Calculated properties

cubic Ga<sub>4</sub>SbAs<sub>3</sub> in #215, point defect C<sub>As</sub>; r2SCAN+rVV10 with HSE06 band edges; acceptor level (0/-1) above E<sub>v</sub> 0.03 eV; acceptor level (0/-1) below E<sub>c</sub> 0.80 eV
monoclinic Hg<sub>2</sub>Ge<sub>2</sub>AsP<sub>3</sub> in #5, point defect V<sub>P</sub>, site 4c at 0.25 0.24 0.28; r2SCAN with HSE06 band edges (remark: further charges may be stable); acceptor level (0/-1) above E<sub>v</sub> 0.14 eV; acceptor level (0/-1) below E<sub>c</sub> 0.35 eV
bixbyite indium oxide, point defect F<sub>i</sub>; HSE06 (remark: further charges may be stable); acceptor level (0/-1) above E<sub>v</sub> 0.85 eV; acceptor level (0/-1) below E<sub>c</sub> 1.75 eV
rhombohedral BiAlO<sub>3</sub> in #161, point defect N<sub>O</sub>; HSE06; acceptor level (0/-1) above E<sub>v</sub> 1.40 eV; acceptor level (0/-1) below E<sub>c</sub> 2.74 eV
tetragonal MgHgSi<sub>2</sub>P<sub>4</sub> in #82, point defect Li<sub>Hg</sub>; HSE06; acceptor level (0/-1) above E<sub>v</sub> 0.04 eV; acceptor level (0/-1) below E<sub>c</sub> 2.15 eV
Bi14Mo5O36 in C2, Sn on Bi's site, site 4c at 0.24 0.0 0.81; r2SCAN with HSE06 band edges; transition level (+1/-1) above E<sub>v</sub> 2.04 eV; transition level (+1/-1) below E<sub>c</sub> 1.60 eV
hexagonal Y<sub>3</sub>CuSiS<sub>7</sub> in #173, point defect V<sub>Cu</sub>; DD-RSH-CAM (remark: further charges may be stable); transition level (+1/-1) above E<sub>v</sub> 0.59 eV; transition level (+1/-1) below E<sub>c</sub> 2.53 eV
amorphous Al<sub>0.4286</sub>O<sub>0.4286</sub>N<sub>0.1429</sub>, point defect Ga<sub>Al</sub>, mean over sites; r2SCAN (remark: the same calculation in HSE06 failed its lab check in oxides; a learned potential made the glass); donor level (+1/0) above E<sub>v</sub> 0.37 eV; acceptor level (0/-1) above E<sub>v</sub> 4.09 eV; double acceptor level (-1/-2) above E<sub>v</sub> 2.46 eV; transition level (0/-2) above E<sub>v</sub> 3.28 eV
rhombohedral Na<sub>4</sub>CdU<sub>3</sub>N<sub>8</sub> in #166, point defect C<sub>N</sub>, site 6c at 0 0 0.23; DD-RSH-CAM; triple donor level (+3/+2) above E<sub>v</sub> 0.90 eV; triple donor level (+3/+2) below E<sub>c</sub> 1.88 eV
monoclinic Bi<sub>2</sub>AsS<sub>2</sub> in #12, point defect F<sub>S</sub>, site 4i at 0.33 0 0.42; HSE06; donor level (+1/0) above E<sub>v</sub> 0.68 eV; donor level (+1/0) below E<sub>c</sub> 0.00 eV
orthorhombic HgCdTe<sub>2</sub> in #31, point defect Te<sub>Hg</sub>; DD-RSH-CAM; double donor level (+2/+1) above E<sub>v</sub> 0.14 eV; double donor level (+2/+1) below E<sub>c</sub> 0.85 eV; donor level (+1/0) above E<sub>v</sub> 0.27 eV; donor level (+1/0) below E<sub>c</sub> 0.73 eV
orthorhombic barium dititanate (BaTi<sub>2</sub>O<sub>5</sub>) in #62, point defect Fe<sub>Ti</sub>, site 4c at 0.27 0.25 0.9; r2SCAN with HSE06 band edges; donor level (+1/0) above E<sub>v</sub> 1.58 eV; donor level (+1/0) below E<sub>c</sub> 2.95 eV; acceptor level (0/-1) above E<sub>v</sub> 2.24 eV; acceptor level (0/-1) below E<sub>c</sub> 2.29 eV; double acceptor level (-1/-2) above E<sub>v</sub> 4.05 eV
CaAl2Si2-type BaMg<sub>2</sub>As<sub>2</sub> in #164, point defect C<sub>As</sub>; HSE06; donor level (+1/0) above E<sub>v</sub> 0.00 eV; donor level (+1/0) below E<sub>c</sub> 1.67 eV; acceptor level (0/-1) above E<sub>v</sub> 0.56 eV; acceptor level (0/-1) below E<sub>c</sub> 1.11 eV
Sr2TaN3 in Cmc21, interstitial H; r2SCAN with HSE06 band edges; transition level (+1/-1) above E<sub>v</sub> 2.24 eV; transition level (+1/-1) below E<sub>c</sub> 1.04 eV
BaGeSi3O9 in P-6c2, K on Ba's site; r2SCAN with HSE06 band edges (remark: further charges may be stable); acceptor level (0/-1) above E<sub>v</sub> 1.31 eV; acceptor level (0/-1) below E<sub>c</sub> 4.69 eV
fergusonite terbium tantalate, point defect V<sub>O</sub>, site 8f at 0.24 0.47 0.21; HSE06 (remark: 4f levels left out); double donor level (+2/+1) above E<sub>v</sub> 3.50 eV; double donor level (+2/+1) below E<sub>c</sub> 2.20 eV; donor level (+1/0) above E<sub>v</sub> 3.85 eV; donor level (+1/0) below E<sub>c</sub> 1.86 eV; acceptor level (0/-1) above E<sub>v</sub> 5.18 eV; acceptor level (0/-1) below E<sub>c</sub> 0.53 eV
tetragonal CuZn<sub>2</sub>InSe<sub>4</sub> in #121, point defect V<sub>Cu</sub>; HSE06; acceptor level (0/-1) above E<sub>v</sub> 0.06 eV; acceptor level (0/-1) below E<sub>c</sub> 1.37 eV
triclinic Y<sub>4</sub>Zr<sub>3</sub>O<sub>12</sub> in #2, point defect Cl<sub>O</sub>, site 2i at 0.41 0.58 0.18; r2SCAN with HSE06 band edges; donor level (+1/0) above E<sub>v</sub> 4.85 eV; donor level (+1/0) below E<sub>c</sub> 0.98 eV
alpha-silicon nitride in #159, point defect Fe<sub>i</sub>; HSE06 (remark: further charges may be stable); double donor level (+2/+1) above E<sub>v</sub> 1.92 eV; double donor level (+2/+1) below E<sub>c</sub> 4.21 eV
trigonal lanthanum oxyselenide (La<sub>2</sub>O<sub>2</sub>Se) in #164, point defect V<sub>La</sub>; HSE06 (remark: further charges may be stable); transition level (+1/-3) above E<sub>v</sub> 1.02 eV; transition level (+1/-3) below E<sub>c</sub> 2.36 eV
Cu2HgSnSe3S in Cm, Al on Sn's site; r2SCAN with HSE06 band edges; acceptor level (0/-1) above E<sub>v</sub> 0.07 eV; acceptor level (0/-1) below E<sub>c</sub> 0.34 eV
CuHg2AlSe4 in I-4, interstitial H; r2SCAN+rVV10 with HSE06 band edges; donor level (+1/0) above E<sub>v</sub> 0.87 eV; donor level (+1/0) below E<sub>c</sub> 0.00 eV
monoclinic BaMg<sub>3</sub>TiN<sub>4</sub> in #8, point defect O<sub>N</sub>, site 2a at 0.25 0 0.85; HSE06 (remark: further charges may be stable); donor level (+1/0) above E<sub>v</sub> 3.29 eV; donor level (+1/0) below E<sub>c</sub> 0.04 eV
2H-molybdenum disulfide, N<sub>S</sub>-Ti<sub>Mo</sub>; HSE06; double acceptor level (-1/-2) above E<sub>v</sub> 0.87 eV; double acceptor level (-1/-2) below E<sub>c</sub> 0.57 eV
tilasite (CaMg(AsO<sub>4</sub>)F), point defect V<sub>As</sub>; r2SCAN with HSE06 band edges; acceptor level (0/-1) above E<sub>v</sub> 3.59 eV; acceptor level (0/-1) below E<sub>c</sub> 2.72 eV; double acceptor level (-1/-2) above E<sub>v</sub> 4.04 eV; double acceptor level (-1/-2) below E<sub>c</sub> 2.27 eV; triple acceptor level (-2/-3) above E<sub>v</sub> 4.29 eV; triple acceptor level (-2/-3) below E<sub>c</sub> 2.03 eV
kesterite-type copper magnesium tin selenide, point defect Sn<sub>Mg</sub>; r2SCAN with HSE06 band edges (remark: further charges may be stable); double donor level (+2/+1) above E<sub>v</sub> 0.59 eV; double donor level (+2/+1) below E<sub>c</sub> 0.38 eV; donor level (+1/0) above E<sub>v</sub> 0.86 eV; donor level (+1/0) below E<sub>c</sub> 0.11 eV
monoclinic Cu<sub>2</sub>Ga<sub>2</sub>Se<sub>3</sub>S in #5, point defect V<sub>S</sub>; r2SCAN with HSE06 band edges; double acceptor level (-1/-2) above E<sub>v</sub> 1.50 eV; double acceptor level (-1/-2) below E<sub>c</sub> 0.04 eV
triclinic hafnium titanate (HfTiO<sub>4</sub>) in #2, point defect F<sub>O</sub>, site 2i at 0.22 0.08 0.88; HSE06; donor level (+1/0) above E<sub>v</sub> 3.69 eV; donor level (+1/0) below E<sub>c</sub> 1.27 eV
α-Ga2O3 in R-3c, S on O's site; DD-RSH-CAM (remark: further charges may be stable); transition level (+2/0) above E<sub>v</sub> 2.75 eV; transition level (+2/0) below E<sub>c</sub> 3.13 eV
cubic In<sub>3</sub>GaO<sub>6</sub> in #206, point defect Sn<sub>In</sub>; DD-RSH-CAM (remark: further charges may be stable); donor level (+1/0) above E<sub>v</sub> 3.80 eV; donor level (+1/0) below E<sub>c</sub> 0.02 eV
monoclinic HfO2 in P21/c, vacancy of Hf next to a vacancy of O; HSE06 (remark: the host may rearrange around v_Hf–v_O(0)); transition level (0/-2) above E<sub>v</sub> 1.66 eV; transition level (0/-2) below E<sub>c</sub> 4.03 eV
LaYTe3 in Cmcm, interstitial H; r2SCAN+rVV10 with HSE06 band edges; transition level (+1/-1) above E<sub>v</sub> 0.27 eV; transition level (+1/-1) below E<sub>c</sub> 0.29 eV